DFT results

r2SCAN+U gives Li4CoCl6 (space group Cc, monoclinic) a 3d-projected electron count per Co site in the occupied bands of 7.2, a DOS-weighted average of E − E_VBM over occupied Co 3d states of -2.62 eV, a 3p-projected electron count per Cl site in the occupied bands of 5.7 and a DOS-weighted average of E − E_VBM over occupied Cl 3p states of -1.68 eV.

HSE06 gives gallium-site silicon in Ga3AlN4 (space group P-43m, cubic) a charge-state transition level (0/+1) referenced to the VBM of 3.59 eV and a charge-state transition level (0/+1) under the CBM of 0.04 eV.

r2SCAN predicts that YbBi2O4Cl (space group P4/mmm, tetragonal) has a Pugh ratio (K/G) of 1.85, a vl of 3.95 km s⁻¹, a S-wave velocity VS of 2.21 km s⁻¹, an average sound velocity of 2.46 km s⁻¹, a Debye temperature of 288 K and a minimum lattice thermal conductivity of 0.72 W m⁻¹ K⁻¹.

MACE-MPA-0 (machine-learned potential) predicts that Zr3Sc3Ru2Rh4 (space group I4/mmm, tetragonal) has a volume of 17.3 Å³ per atom.

r2SCAN gives La3Pt2ZnIn3 (space group P-62m, hexagonal) an optical reflectivity R at 450 nm of 48 %, an optical reflectivity R at 550 nm of 55 %, an optical reflectivity R at 633 nm of 60 % and an optical reflectivity R at 650 nm of 62 %.

r2SCAN predicts that Ni2As3 (space group R-3c) has a g(EF) of 0.46 per eV per atom.

r2SCAN gives V6RuIr5 (space group Cmmm) a N(EF) including spin-orbit coupling of 0.98 per eV per atom and a cohesive energy including spin-orbit coupling of 5.98 eV/atom.

r2SCAN gives TaVIr2 (space group P4/mmm, tetragonal) an optical reflectivity R at 450 nm of 56 %, an optical reflectivity R at 550 nm of 51 %, an optical reflectivity R at 633 nm of 51 % and an optical reflectivity R at 650 nm of 51 %.

r2SCAN gives a pair made of silicon-site magnesium and oxygen-site fluorine in quartz (SiO2) (space group P3221, trigonal) a ΔE relative to the closest pair (lowest found, q = -1, d = 3.53 Å) of 2.16 eV and a ΔE relative to the closest pair (lowest found, q = -1, d = 3.62 Å) of 2.60 eV.

r2SCAN+rVV10 predicts that a-(HfO2)0.63(Al2O3)0.212(TiO2)0.158 (remark: a learned potential made the glass) has a volumetric mass density of 7.09 g cm⁻³.

r2SCAN+rVV10 predicts that cuprite Cu2O(110) with a cubic TiPtSn(110) overlayer has an interfacial work of separation of 2.49 J m⁻², a shortest distance across the interface of 1.88 angstrom and an interface dipole barrier of 0.43 eV.

AM05 gives a neutral mercury-on-cadmium antisite (site 3 of 5) in Cd5Hg2Se7 (space group P1, triclinic) (pure-element reservoirs, 28-atom supercell) (remark: doubtful: it includes the strain energy of another functional's geometry) an E_form of 0.61 eV.